Tl3LaSb2Te6 [C2/m, #12] | r2SCAN+rVV10 | centre of gravity of the occupied Te 5p states with respect to the top of the valence band: -2.15 eV
CaYCuTe2S [Cmcm, #63] | r²SCAN | centre of gravity of the occupied Te 5p states with respect to the top of the valence band: -2.51 eV | n(S 3p) per atom summed over filled states: 5.0 | centre of gravity of the occupied S 3p states with respect to the top of the valence band: -3.81 eV
Cu2HfTe2S [C2/m] | r²SCAN | centre of gravity of the occupied Te 5p states with respect to the top of the valence band: -3.47 eV | n(S 3p) per atom summed over filled states: 4.7 | centre of gravity of the occupied S 3p states with respect to the top of the valence band: -4.14 eV
GeSbP [Pm, #6] | r2SCAN+rVV10 | centre of gravity of the occupied Sb 5p states with respect to the top of the valence band: -2.92 eV | n(P 3p) per atom summed over filled states: 3.5 | centre of gravity of the occupied P 3p states with respect to the top of the valence band: -3.51 eV
BaLaSb2Te6 [P2_1/c, #14] | r2SCAN+rVV10 | centre of gravity of the occupied Sb 5s states with respect to the top of the valence band: -9.16 eV | n(Sb 5p) per atom summed over filled states: 2.7 | n(Te 5s) per atom summed over filled states: 1.8 | centre of gravity of the occupied Te 5s states with respect to the top of the valence band: -11.16 eV | n(Te 5p) per atom summed over filled states: 4.5 | centre of gravity of the occupied Te 5p states with respect to the top of the valence band: -2.67 eV
RbTlCoBr4 [P2_1/m, #11] | r2SCAN+U+rVV10 | centre of gravity of the occupied Co 3d states with respect to the top of the valence band: -3.06 eV | n(Br 4p) per atom summed over filled states: 5.5 | centre of gravity of the occupied Br 4p states with respect to the top of the valence band: -1.41 eV
Tl6SeI2Br2 [C2/m, #12] | r2SCAN+rVV10 | centre of gravity of the occupied I 5p states with respect to the top of the valence band: -1.98 eV | n(Br 4p) per atom summed over filled states: 5.3 | centre of gravity of the occupied Br 4p states with respect to the top of the valence band: -2.41 eV
TiTeSe4 [C2/m, #12] | r2SCAN+rVV10 | centre of gravity of the occupied Se 4p states with respect to the top of the valence band: -3.03 eV
GaCrS3 [C2/c] | r²SCAN | centre of gravity of the occupied S 3p states with respect to the top of the valence band: -3.05 eV
NaLiTl2Te2 [Ibam] | r2SCAN+rVV10 | centre of gravity of the occupied Te 5p states with respect to the top of the valence band: -1.49 eV
RbSbH2Br8 [P-1, #2] | r2SCAN+rVV10 | centre of gravity of the occupied H 1s states with respect to the top of the valence band: -5.03 eV | n(Br 4p) per atom summed over filled states: 5.3 | centre of gravity of the occupied Br 4p states with respect to the top of the valence band: -1.56 eV
K3Sr2USe6 [C2/m, #12] | r2SCAN+rVV10 | centre of gravity of the occupied Se 4p states with respect to the top of the valence band: -1.24 eV
Cs2TlCd2Br7 [I4/mmm, #139] | r2SCAN+rVV10 | centre of gravity of the occupied Cd 4d states with respect to the top of the valence band: -7.28 eV | n(Br 4p) per atom summed over filled states: 5.6 | centre of gravity of the occupied Br 4p states with respect to the top of the valence band: -1.24 eV
UIBr6 [C2/m, #12] | r2SCAN+rVV10 | centre of gravity of the occupied Br 4p states with respect to the top of the valence band: -1.81 eV
Rb2ThSe3 [C2/m, #12] | r2SCAN+rVV10 | centre of gravity of the occupied Se 4p states with respect to the top of the valence band: -0.95 eV
bismuth(III) telluride [Fmm2, #42] | r2SCAN+rVV10 | centre of gravity of the occupied Te 5p states with respect to the top of the valence band: -2.26 eV